Formula; Space group; Method; Result
Fe-Co-Ga compound Fe₄CoGa; P4/mmm; r2SCAN meta-GGA; "volume of the conventional unit cell 71.52 Å³; number of formula units Z 1"
FeP₃N₆; Pna2₁; r²SCAN+rVV10; "volume of the conventional unit cell 450.4 Å³; number of atoms in the cell 40"
Co-Ni-Cu-Sn compound CoNiCuSn₂; P3m1; LAK; volume of the conventional unit cell (Z = 1) 81.76 Å³
CoZnAs₂O₇; P2₁/c; r²SCAN+U; "volume of the conventional unit cell 536.4 Å³; number of formula units Z 4"
Sc-Mo-Ag compound Sc₃₁MoAg₃₂; Im-3m; r2SCAN meta-GGA; "volume of the conventional unit cell 2531 Å³; number of atoms in the cell 128; volume per atom 19.77 Å³"
TiHf₂S₂Se₄; C2/m; rVV10; "volume of the conventional unit cell (Z = 2) 428.0 Å³; volume per atom 23.78 Å³"
Zr₅HfC₃N₃; P3m1; r²SCAN+SOC; "volume of the conventional unit cell 149.9 Å³; number of formula units Z 1"
Au2In; P63/mmc; SevenNet-l3i5 (machine-learned potential); "volume of the conventional unit cell 118.0 Å³; number of formula units Z 2"